MACE-MPA-0 (machine-learned potential) run on Al2CO (R-3m) finished: unit-cell volume (hexagonal axes) = 247.8 Å³, number of formula units Z = 6
PBE0 run on PbFCl-type NdOCl finished: unit-cell volume = 111.6 Å³, number of formula units Z = 2, volume per atom = 18.60 Å³
PET-OMAD-S (machine-learned potential) run on wurtzite CdSe (P63mc) finished: unit-cell volume (Z = 2) = 112.6 Å³, volume per atom = 28.16 Å³
MACE-MPA-0 (machine-learned potential) run on Sr2CuPBi (P21/m) finished: unit-cell volume = 306.5 Å³, number of formula units Z = 2
r2SCAN run on NpBa2O4 (I4/mmm) finished: unit-cell volume (14 atoms) = 265.3 Å³
vdW-DF-cx run on ordered Ba0.25Sr0.75Si0.25Ge0.75 (Pmm2) finished: unit-cell volume = 232.7 Å³, number of atoms in the cell = 8
PBE run on SnSb2O6 (R3) finished: unit-cell volume (hexagonal axes) = 442.0 Å³, number of atoms in the cell = 27
r2SCAN+rVV10 run on GaLaSe2 (R-3m) finished: unit-cell volume (hexagonal axes) = 349.0 Å³, number of atoms in the cell = 12
PET-MAD-S 1.6 (machine-learned potential) run on infinite-layer CuCaO2 finished: unit-cell volume = 46.43 Å³, number of formula units Z = 1
r2SCAN0 run on HgLu2Te4 (Fd-3m) finished: unit-cell volume (56 atoms) = 1914 Å³
PBE run on MnS (P-3m1) finished: unit-cell volume (4 atoms) = 93.76 Å³
LDA run on Al4CoIr5 (P4/mmm) finished: unit-cell volume (Z = 1) = 129.5 Å³, volume per atom = 12.95 Å³
LDA run on MnRu2 (P-3m1) (remark: not the ground state; doubtful) finished: unit-cell volume = 37.91 Å³, number of formula units Z = 1
PET-OMat-S (machine-learned potential) run on AlInPSb (P3m1) finished: unit-cell volume = 112.9 Å³, number of formula units Z = 1
r2SCAN+U run on CoKTeO6 (P312) finished: unit-cell volume (9 atoms) = 131.5 Å³
HSE06 run on NbGeAs3 (R3m) finished: unit-cell volume (hexagonal axes) = 331.2 Å³, number of formula units Z = 3
PBEsol run on Rh5NiMo4Mg2 (I4/mmm) finished: unit-cell volume = 341.2 Å³, number of atoms in the cell = 24
PET-OMat-S (machine-learned potential) run on Mg2PdGa3 (P63/mmc) finished: unit-cell volume = 210.1 Å³, number of formula units Z = 2
r2SCAN run on RuWO4 (P-421m) finished: unit-cell volume = 129.9 Å³, number of atoms in the cell = 12
r2SCAN+rVV10 run on C7H7ClCuNO (P21/c) finished: unit-cell volume (Z = 4) = 745.2 Å³
r2SCAN run on BiTa4 (P4/nmm) finished: unit-cell volume = 209.1 Å³, number of formula units Z = 2, volume per atom = 20.91 Å³
r2SCAN run on Zn2Cd3MgSe6 (P3m1) finished: unit-cell volume = 316.2 Å³, number of atoms in the cell = 12, volume per atom = 26.35 Å³
vdW-DF-cx run on As2S3 (Cm) finished: unit-cell volume (Z = 2) = 224.6 Å³
r2SCAN+rVV10 run on SrIn2S4 (I422) finished: unit-cell volume = 359.1 Å³, number of atoms in the cell = 14